First-principles data

We ran r2SCAN on As4BGa2In (space group Pmm2) and found that its lowest optical phonon at the zone centre (negative if imaginary) is 52.44 cm⁻¹.
We ran r²SCAN with HSE06 band edges on a substitutional Li impurity at the Ca site (LiCa) in CaMg3N4Si (space group I41/a) (in the growth limit that most favours this defect) (remark: further charges may be stable) and found that its formation energy with Fermi level in mid gap is 0.83 eV.
When CuNbTi (space group P4/nmm) is calculated with r2SCAN, the plasma frequency is 5.21 eV, the rms Fermi velocity is 4.27 ×10⁵ m/s, the resistivity times mean free path is 8.05 ×10⁻¹⁶ Ω m², the lowest plasma frequency is 3.70 eV, the highest plasma frequency is 5.82 eV and the resistivity times mean free path along best axis is 6.41 ×10⁻¹⁶ Ω m².
We ran r2SCAN on GaMnPt6 (space group P4/mmm) and found that its magnetic moment is 0.60 μB/atom.
We ran PBEsol on CHf2Se (space group R-3m) and found that its lowest optical phonon at the zone centre (negative if imaginary) is 137.2 cm⁻¹, its resistivity from phonons at 300 K (in the basal plane) is 24.03 μΩ cm, its resistivity from phonons at 300 K (along c) is 194.3 μΩ cm, its electron-phonon coupling constant λ is 0.232 and its electrons' mean free path at 300 K is 9.842 nm.
When ScPtAs (space group P-62m) is calculated with r2SCAN, the electrons per atom (filled shells, Sc 3d) is 1.9, the band centre from the Fermi level (filled shells, Sc 3d) is -2.78 eV, the electrons per atom (filled shells, Pt 5d) is 8.9, the band centre from the Fermi level (filled shells, Pt 5d) is -3.76 eV, the electrons per atom (filled shells, As 4s) is 1.6 and the band centre from the Fermi level (filled shells, As 4s) is -12.37 eV.
We ran r²SCAN+rVV10 on AsCuLiP3 (space group P21) and found that its density is 3.79 g/cm³, its energy above competing phases is 26 meV/atom and its cohesive energy is 3.51 eV/atom.
When BCr3Zn (space group I4/mmm) is calculated with r2SCAN, the density is 6.55 g/cm³, the energy above competing phases is 381 meV/atom, the cohesive energy is 3.45 eV/atom and the states at Fermi level is 0.56 per eV per atom.
When SnSr2Te3 (space group Immm) is calculated with r²SCAN+rVV10, the gap slope with pressure is -29.1 meV/GPa, the computed gap slope with log volume is 1.14 eV, the computed least direct gap slope with log volume is 0.73 eV and the hydrostatic bulk modulus is 39.2 GPa.
We ran r2SCAN on Ga2Mg7 (space group P-31m) and found that its reflectance (450 nm) is 88 %, its reflectance (550 nm) is 87 %, its reflectance (633 nm) is 86 % and its reflectance (650 nm) is 86 %.
We ran r2SCAN on TaMo3 (space group P4/nmm) and found that its mean Bader basin volume (Ta) is 15.3 Å³ and its mean Bader basin volume (Mo) is 16.4 Å³.
We ran r2SCAN on Pd2CuAuZn (space group Cmcm) and found that its density is 12.39 g/cm³, its mean distance to the nearest neighbour is 2.634 Å, its lattice constant a is 4.010 Å, its lattice constant b is 17.66 Å, its lattice constant c is 4.079 Å and its mean distance from the Cu site to its 12 nearest neighbours is 2.780 Å.